First-principles data

DFT (PBEsol) gives ordered Cd$_{0.5}$Hg$_{0.5}$S in Pmc2$_1$ a unit cell volume of 200.2 Å³ and a number of atoms in the cell of 8.
SevenNet-l3i5 (machine-learned potential) gives Zr$_3$O$_4$ in Fmmm a unit cell volume of 357.0 Å³ and a number of atoms in the cell of 28.
DFT (PBEsol) gives cubic Rb2NaRhF6 in Fm-3m, No. 225 a unit cell volume of 608.1 Å³ and a number of atoms in the cell of 40.
r2SCAN meta-GGA predicts that Al6N2P2SbAs in P1 has a unit cell volume of 214.8 Å³ and a number of atoms in the cell of 12.
DFT-LDA gives SnPt$_3$S$_4$ in Pmmm a unit cell volume of 158.0 Å³ and a number of formula units Z of 1.
PET-OMat-S+D3(BJ) (machine-learned potential) gives CsLiCu$_2$Br$_4$ in I222 a unit cell volume of 487.8 Å³ and a number of formula units Z of 2.
r²SCAN+D4 gives AlGeTe$_3$ in P$\bar{3}$1m a unit cell volume of 301.3 Å³ and a number of formula units Z of 2.
r2SCAN meta-GGA gives α-AlF3 in R-3c a unit cell volume (hexagonal axes) of 256.7 Å³, a number of formula units Z of 6 and a volume per atom of 10.70 Å³.
PET-OMat-S+D3(BJ) (machine-learned potential) gives Sb2Y3Al3N8 in Pm a unit cell volume of 224.5 Å³ and a number of formula units Z of 1.
r2SCAN meta-GGA gives BaAu$_4$Al$_4$ in I4/m a unit cell volume (Z = 2) of 379.8 Å³ and a volume per atom of 21.10 Å³.
r2SCAN meta-GGA gives LaIrPdGe2 in P4/nmm a unit cell volume (10 atoms) of 189.8 Å³ and a volume per atom of 18.98 Å³.
PET-OMAD-S (machine-learned potential) gives ordered Al$_{0.75}$Ga$_{0.25}$N in Cm a unit cell volume of 171.2 Å³, a number of atoms in the cell of 16 and a volume per atom of 10.70 Å³.
DFT (PBE) gives SrMg$_2$Bi$_2$ in P$\bar{3}$m1 a unit cell volume (5 atoms) of 163.6 Å³.
r2SCAN meta-GGA predicts that YScIn$_2$ in P4/mmm has a unit cell volume (Z = 1) of 97.52 Å³ and a volume per atom of 24.38 Å³.
HSE06 hybrid DFT predicts that Pd$_5$In in P4/mmm has a unit cell volume of 94.90 Å³ and a number of formula units Z of 1.
r²SCAN+rVV10 gives RuPoBr6 in Fdd2 a unit cell volume of 1991 Å³ and a number of atoms in the cell of 64.
DFT (PBEsol) predicts that Ge2HfSi3N8 in Pm has a unit cell volume (Z = 1) of 168.8 Å³.
r²SCAN+U gives La6Ni4O13 in Amm2 a unit cell volume of 620.1 Å³, a number of atoms in the cell of 46 and a volume per atom of 13.48 Å³.
rMS-RPBEl gives MAX-phase V$_2$GaC a unit cell volume (Z = 2) of 94.91 Å³ and a volume per atom of 11.86 Å³.
DFT (PBEsol) gives WSiC$_2$ in P$\bar{4}$m2 a unit cell volume of 46.73 Å³ and a number of atoms in the cell of 4.
SG4 gives ordered Cd$_{0.75}$Zn$_{0.25}$S$_{0.75}$Te$_{0.25}$ in P3m1 a unit cell volume of 203.6 Å³, a number of atoms in the cell of 8 and a volume per atom of 25.45 Å³.
r2SCAN meta-GGA gives LaMn$_6$Sn$_4$Ge$_2$ in P6/mmm (remark: doubtful) a unit cell volume of 252.0 Å³ and a number of formula units Z of 1.
DFT (PBEsol) gives perovskite KCoF3 in Pm-3m a unit cell volume of 65.04 Å³ and a number of atoms in the cell of 5.
DFT (PBE) gives TbCoAs in P6$_3$/mmc a unit cell volume (12 atoms) of 221.8 Å³.
HSE06 hybrid DFT predicts that CsVTe$_3$ in C222$_1$ has a unit cell volume (20 atoms) of 707.3 Å³.
r2SCAN meta-GGA gives scheelite-type CsTcO4 in I41/a a unit cell volume (Z = 4) of 510.7 Å³.
DFT-LDA gives Hf$_2$ZnN in R$\bar{3}$m a unit cell volume (hexagonal axes, Z = 3) of 176.4 Å³ and a volume per atom of 14.70 Å³.
DFT (PBEsol) gives titanium(II) chloride in Fm$\bar{3}$m a unit cell volume of 228.6 Å³, a number of formula units Z of 4 and a volume per atom of 19.05 Å³.
r2SCAN meta-GGA gives Mn3V3O8 in P2/c a unit cell volume (28 atoms) of 305.5 Å³.
optB88-vdW predicts that mercury(II) sulfide in P3$_1$21 has a unit cell volume of 131.8 Å³, a number of atoms in the cell of 6 and a volume per atom of 21.97 Å³.
r2SCAN meta-GGA gives RuCoNiSi6 in P3m1 a unit cell volume of 120.6 Å³ and a number of formula units Z of 1.
DFT (PBEsol) gives BaIn$_6$Si$_2$ in P4/mmm a unit cell volume of 226.4 Å³ and a number of atoms in the cell of 9.